| Crystal | Symmetry | Method | Result |
|---|---|---|---|
| Ca$_3$Ga$_3$Mg | Cmcm, no. 63 | DFT-r2SCAN | energy above the ground-state hull 40 meV per atom; cohesive energy per atom 2.79 eV/atom; electronic DOS g(E$_F$) 0.59 per eV per atom; γ$_{band}$ 9.73 mJ/(mol K²); ρ 3.28 g/cm^3 |
| CdO$_6$OsRa$_2$ | Fm-3m, no. 225 | DFT-r2SCAN | energy above the ground-state hull 0.0 meV per atom; cohesive energy per atom 4.94 eV/atom; electronic DOS g(E$_F$) 0.51 per eV per atom; γ$_{band}$ 12.1 mJ/(mol K²); ρ 9.45 g/cm^3; ΔH$_f$ (incl. SOC) -2.025 eV/atom |
| GeTi$_3$ | I-4, no. 82 | DFT-r2SCAN | energy above the ground-state hull 16 meV per atom; cohesive energy per atom 4.97 eV/atom; electronic DOS g(E$_F$) 0.82 per eV per atom; γ$_{band}$ 7.76 mJ/(mol K²); ρ 5.36 g/cm^3 |
| Cu$_5$Ga$_2$Ti | P4/mmm, no. 123 | DFT-r2SCAN | energy above the ground-state hull 54 meV per atom; cohesive energy per atom 3.88 eV/atom; electronic DOS g(E$_F$) 0.38 per eV per atom; γ$_{band}$ 7.28 mJ/(mol K²); ρ 8.19 g/cm^3 |
| AsBa$_2$Rh$_4$Sb$_3$ | P-4m2, no. 115 | DFT-r2SCAN | energy above the ground-state hull 72 meV per atom; cohesive energy per atom 4.41 eV/atom; electronic DOS g(E$_F$) 0.53 per eV per atom; γ$_{band}$ 12.4 mJ/(mol K²); ρ 8.31 g/cm^3; ΔH$_f$ (incl. SOC) -0.775 eV/atom |
| La$_2$PaRb$_3$Se$_6$ | C2/m, no. 12 | r2SCAN+rVV10 | energy above the ground-state hull 24 meV per atom; cohesive energy per atom 4.73 eV/atom; electronic DOS g(E$_F$) 0.49 per eV per atom; γ$_{band}$ 13.9 mJ/(mol K²); ρ 5.23 g/cm^3; ΔH$_f$ (incl. SOC) -1.888 eV/atom |
| Mg3Ni4In | P4/mmm | DFT-r2SCAN | energy above the ground-state hull 46 meV per atom; cohesive energy per atom 3.40 eV/atom; electronic DOS g(E$_F$) 0.49 per eV per atom; γ$_{band}$ 9.28 mJ/(mol K²); ρ 6.24 g/cm^3 |
| CaAg2PuS4 | I-4m2 | DFT-r2SCAN | energy above the ground-state hull 33 meV per atom; cohesive energy per atom 4.18 eV/atom; electronic DOS g(E$_F$) 0.42 per eV per atom; γ$_{band}$ 7.92 mJ/(mol K²); ρ 5.99 g/cm^3; ΔH$_f$ (incl. SOC) -1.320 eV/atom |
| Bi$_2$LaPd$_2$ | P4/nmm, no. 129 | r2SCAN+rVV10 | energy above the ground-state hull 64 meV per atom; cohesive energy per atom 4.36 eV/atom; electronic DOS g(E$_F$) 0.42 per eV per atom; γ$_{band}$ 4.95 mJ/(mol K²); ρ 10.43 g/cm^3; ΔH$_f$ (incl. SOC) -0.670 eV/atom |
| Pt$_3$V$_2$ | I4/mmm, no. 139 | DFT-r2SCAN | energy above the ground-state hull 29 meV per atom; cohesive energy per atom 5.89 eV/atom; electronic DOS g(E$_F$) 0.65 per eV per atom; γ$_{band}$ 7.65 mJ/(mol K²); ρ 15.83 g/cm^3; ΔH$_f$ (incl. SOC) -0.599 eV/atom |
| CaPt$_2$Sn$_4$ | Pnma, no. 62 | DFT-r2SCAN | energy above the ground-state hull 35 meV per atom; cohesive energy per atom 4.39 eV/atom; electronic DOS g(E$_F$) 0.42 per eV per atom; γ$_{band}$ 6.93 mJ/(mol K²); ρ 9.64 g/cm^3; ΔH$_f$ (incl. SOC) -0.592 eV/atom |
| Pd6Cu5Ge | Cmmm | DFT-r2SCAN | energy above the ground-state hull 0.0 meV per atom; cohesive energy per atom 4.24 eV/atom; electronic DOS g(E$_F$) 0.19 per eV per atom; γ$_{band}$ 5.4 mJ/(mol K²); ρ 10.64 g/cm^3 |